{"formula": "MnSb2O6", "sg": "P321", "xc": "r²SCAN+U", "remark": "the magnetic order is undecided", "net moment [μB/formula unit]": 1.67}
{"formula": "CrMn3S6", "sg": "R-3", "xc": "N12", "magnetic moment per formula unit [μB]": 5.03}
{"formula": "NaBaBi", "sg": "F-43m, no. 216", "xc": "r²SCAN+rVV10", "magnetic moment per formula unit [μB]": 0.00}
{"formula": "FePd", "sg": "P2/m, no. 10", "xc": "DFT-r2SCAN", "total spin moment [μB/formula unit]": 3.4}